1. Fr2KZrOF5 (#107): r²SCAN + SOC spin-orbit split-off energy 0.10 eV, magnitude of the valence-band spin splitting 1 meV, conduction band spin-splitting energy 0.00 meV
2. CaSc2Se4 (#227): r²SCAN + SOC spin-orbit split-off energy 0.39 eV, magnitude of the valence-band spin splitting 0.00 meV, valence-band spin-splitting coefficient α 0.00 eV Å, conduction band spin-splitting energy 0.00 meV, CB spin-splitting coefficient α 0.00 eV Å
3. RaZrO3 (#221): r²SCAN + SOC spin-orbit split-off energy 0.017 eV, magnitude of the valence-band spin splitting 0.00 meV, valence-band spin-splitting coefficient α 0.00 eV Å, CB split-off energy 0.098 eV, conduction band spin-splitting energy 0.00 meV